Computed values

Calculations on Mg2Zn2In3 in Cmmm with r2SCAN meta-GGA yield a unit cell volume of 297.4 Å³ and a number of atoms in the cell of 14. With DFT-LDA, we obtain for PbO2 in Pnnm a unit-cell volume of 82.37 Å³ and a number of formula units Z of 2. With PBE+U, we obtain for EuYNi2B8 in I4/mmm a cell volume (48 atoms) of 497.3 Å³ and a volume per atom of 10.36 Å³. Calculations on AuNiIn in P63/mmc with DFT (PBEsol) yield a unit cell volume (6 atoms) of 94.32 Å³.